1. CsCuHfTe₂S in Cmcm, #63: r2SCAN+rVV10 E_hull 32 meV/atom, E_coh per atom 4.37 eV per atom, theoretical density 6.48 g/cm³, spin-orbit-corrected formation energy per atom -1.083 eV per atom
2. CaZrSi₂O₇ in C2, #5: r2SCAN meta-GGA E_hull 9 meV/atom, E_coh per atom 6.71 eV per atom, theoretical density 3.64 g/cm³ [observed: density 3.624 g/cm³ (gittinsite, calculated from cell, X-ray)]
3. Na3Co(CO3)(PO4) in P21: r2SCAN+U E_hull 0.0 meV/atom, theoretical density 3.14 g/cm³
4. K₂HfCl₈ in C2/m, #12: r2SCAN+rVV10 E_hull 56 meV/atom, E_coh per atom 3.61 eV per atom, theoretical density 2.59 g/cm³, spin-orbit-corrected formation energy per atom -1.882 eV per atom
5. HgMnCl₆ in R-3m, #166: r2SCAN+U+rVV10 E_hull 145 meV/atom, theoretical density 2.77 g/cm³, spin-orbit-corrected formation energy per atom -0.766 eV per atom
6. LiAl(CN₂)₂ in Pbcn, #60: r2SCAN meta-GGA E_hull 0.0 meV/atom, E_coh per atom 5.60 eV per atom, theoretical density 2.39 g/cm³
7. K₃ReH₆ in Fm-3m, #225: r2SCAN meta-GGA E_hull 160 meV/atom, E_coh per atom 2.55 eV per atom, theoretical density 3.30 g/cm³, spin-orbit-corrected formation energy per atom -0.131 eV per atom
8. NdTeF in P4/nmm, #129: r2SCAN meta-GGA (remark: 4f levels left out) E_hull 46 meV/atom, theoretical density 7.17 g/cm³, spin-orbit-corrected formation energy per atom -2.885 eV per atom
9. Ca₃MnBr₈ in R-3m, #166: r2SCAN+U+rVV10 E_hull 11 meV/atom, theoretical density 3.65 g/cm³
10. Na₂MgZrSe₄ in P2/m, #10: r2SCAN meta-GGA E_hull 10 meV/atom, E_coh per atom 3.98 eV per atom, theoretical density 4.30 g/cm³
11. Na2Cu(CO3)2·3H2O in P21/c: r2SCAN+rVV10 E_hull 13 meV/atom, E_coh per atom 4.44 eV per atom, theoretical density 2.41 g/cm³ [observed: density 2.27 g/cm³ (chalconatronite, measured specific gravity)]
12. C17H16O3 in P21: r2SCAN+rVV10 E_hull 211 meV/atom, E_coh per atom 5.06 eV per atom, theoretical density 1.37 g/cm³
13. V3OF7 in C2221: r2SCAN+U E_hull 82 meV/atom, theoretical density 3.45 g/cm³
14. C12H13IN2O4 in P21: r2SCAN+rVV10 E_hull 196 meV/atom, E_coh per atom 4.87 eV per atom, theoretical density 1.92 g/cm³, spin-orbit-corrected formation energy per atom -0.324 eV per atom
15. Na2AgUS4 in P2/m: r2SCAN meta-GGA E_hull 29 meV/atom, E_coh per atom 4.08 eV per atom, theoretical density 4.95 g/cm³, spin-orbit-corrected formation energy per atom -1.302 eV per atom
16. FrCuUS₃ in Cmcm, #63: r2SCAN+rVV10 E_hull 0.0 meV/atom, theoretical density 6.41 g/cm³, spin-orbit-corrected formation energy per atom -1.482 eV per atom
17. Tl₄O₃ in P2₁/m, #11: r2SCAN+rVV10 E_hull 0.0 meV/atom, E_coh per atom 3.33 eV per atom, theoretical density 10.65 g/cm³, spin-orbit-corrected formation energy per atom -0.695 eV per atom
18. Cd₃BeS₄ in P-43m, #215: r2SCAN meta-GGA E_hull 51 meV/atom, E_coh per atom 3.21 eV per atom, theoretical density 4.45 g/cm³
19. Rb₃PrEr₂S₆ in C2/m, #12: r2SCAN+rVV10 (remark: 4f levels left out) E_hull 8 meV/atom, theoretical density 4.67 g/cm³
20. CuMnFeO₄ in P4₁22, #91: r2SCAN+U E_hull 37 meV/atom, theoretical density 5.40 g/cm³
21. C₁₆H₁₈Cl₂N₂Pd in P-1, #2: r2SCAN+rVV10 E_hull 185 meV/atom, E_coh per atom 4.78 eV per atom, theoretical density 1.77 g/cm³
22. NaCu2AmF8 in I422: r2SCAN+U E_hull 0.0 meV/atom, theoretical density 5.89 g/cm³, spin-orbit-corrected formation energy per atom -2.808 eV per atom
23. hexagonal dirubidium hexafluoromanganate: r2SCAN+U E_hull 0.0 meV/atom, theoretical density 3.89 g/cm³ [observed: density 3.98 g/cm³ (hexagonal, K2MnF6 type, X-ray density)]
24. Al₂PuCmO₆ in Cm, #8: r2SCAN+U E_hull 5 meV/atom, theoretical density 10.06 g/cm³, net magnetisation 2 μB per formula unit
25. SrAg2F6 in P21/m: r2SCAN meta-GGA E_hull 66 meV/atom, E_coh per atom 3.67 eV per atom, theoretical density 5.19 g/cm³
26. Rb₃Ti₃Te₁₁ in P2₁/c, #14: r2SCAN+rVV10 E_hull 0.0 meV/atom, E_coh per atom 3.47 eV per atom, theoretical density 5.05 g/cm³, spin-orbit-corrected formation energy per atom -0.833 eV per atom
27. BiAu3O6 in C2/m: r2SCAN meta-GGA E_hull 0.0 meV/atom, E_coh per atom 3.42 eV per atom, theoretical density 10.2 g/cm³, spin-orbit-corrected formation energy per atom -0.439 eV per atom
28. Na₂CeTiCl₈ in P2/m, #10: r2SCAN+U+rVV10 E_hull 47 meV/atom, theoretical density 2.77 g/cm³
29. C13H10BrF3N2O2 in P-1: r2SCAN+rVV10 E_hull 284 meV/atom, E_coh per atom 5.00 eV per atom, theoretical density 1.90 g/cm³
30. Tl₂ScInF₆ in R-3, #148: r2SCAN meta-GGA E_hull 53 meV/atom, E_coh per atom 4.41 eV per atom, theoretical density 6.12 g/cm³, spin-orbit-corrected formation energy per atom -2.782 eV per atom
31. K₃TlCu₂F₉ in C2, #5: r2SCAN+U E_hull 81 meV/atom, theoretical density 4.54 g/cm³, spin-orbit-corrected formation energy per atom -2.342 eV per atom
32. Cs₂RbGaBr₄ in Imma, #74: r2SCAN+rVV10 E_hull 117 meV/atom, E_coh per atom 3.01 eV per atom, theoretical density 3.79 g/cm³